DFT results

formula  space group  functional  C_v(50 K) [J/(mol K)]  C_v(100 K) [J/(mol K)]  C_v(200 K) [J/(mol K)]  C_v(298 K) [J/(mol K)]  C_v(600 K) [J/(mol K)]  C_v(1000 K) [J/(mol K)]
BaVOF4  Fdd2  r²SCAN+U  36.4  78.4  124.6  144.9  165.2  170.8
DyNi4Cd  F-43m  r2SCAN meta-GGA  40.8  96.6  132.6  141.6  147.6  148.8
DyCrO4  I4122  r²SCAN+U  19.2  52.2  92.4  112.8  136.8  144.6
Na2AgP2O7  C2/c  r2SCAN meta-GGA  42  98  168  208  264  284
CsNp(PO4)2  P-3  r2SCAN meta-GGA  62  110  170  209  264  284
Rb2Li2SiO4  P-1  r2SCAN meta-GGA  41.4  80.1  134.1  165.6  204.3  216.9
NaPb2LaS4  I4/mmm  r²SCAN+rVV10  78.4  143.2  181.6  191.2  197.6  198.4
orthorhombic CsPbBr3  Pnma  r²SCAN+rVV10  86.5  112.5  121.5  123.0  124.5  124.5